r²SCAN+U run on AlTi2O5 in Cmcm, #63 finished: B = 198 GPa